Q: What does DFT-r2SCAN give for K2Pd3S4 (space group Fddd) (at 300 K)?
A: The median mean free path of heat carriers is 5.5 nm, the median vg (heat carriers) is 1.6 km s⁻¹ and the thermal-conductivity-weighted median phonon lifetime is 3.5 ps.

Task: estimate the DFT-r2SCAN result for ZrGaSbO6 (space group P42nm) (for T = 300 K).
Answer: median mean free path of heat carriers 36 nm, median vg (heat carriers) 3.7 km s⁻¹ and thermal-conductivity-weighted median phonon lifetime 9.1 ps

Task: estimate the r2SCAN+rVV10 result for PrKSiSe4 (space group P21) (for T = 300 K).
Answer: median mean free path of heat carriers 14 nm, median vg (heat carriers) 1.6 km s⁻¹ and thermal-conductivity-weighted median phonon lifetime 7.4 ps

Task: estimate the DFT-r2SCAN result for BiHfIrO6 (space group P-31c) (at 300 K).
Answer: median mean free path of heat carriers 14 nm, median vg (heat carriers) 2.0 km s⁻¹ and thermal-conductivity-weighted median phonon lifetime 6.9 ps